Calculated properties

amorphous Si84Al16 oxynitride with 19% N; HSE06 (remark: a learned potential made the glass); calculated E$_{gap}$ (incl. tail states) 5.065 eV
melt-quenched amorphous Si$_{26.4}$Al$_{8.3}$O$_{65.3}$; HSE06 (remark: a learned potential made the glass); calculated E$_{gap}$ (incl. tail states) 5.851 eV
melt-quenched amorphous Si$_{27.6}$La$_{6}$Ta$_{3.7}$O$_{40.7}$N$_{21.9}$; r²SCAN (remark: a learned potential made the glass); calculated E$_{gap}$ (incl. tail states) 3.186 eV
amorphous Al59Ta27Si14 oxide; HSE06 (remark: a learned potential made the glass); calculated E$_{gap}$ (incl. tail states) 4.863 eV
melt-quenched amorphous Y$_{13.5}$Si$_{12.7}$Al$_{11.2}$O$_{62.5}$; HSE06 (remark: a learned potential made the glass); calculated E$_{gap}$ (incl. tail states) 5.576 eV